Computed values

At the r²SCAN+rVV10 level, CsCdBr3 [P63/mmc] shows a density of 4.79 g/cm³, an energy above competing phases of -19 meV/atom and a cohesive energy of 2.81 eV/atom. In the lab, CsCdBr3 (P63/mmc) shows a density of 4.77 g/cm³ (hexagonal).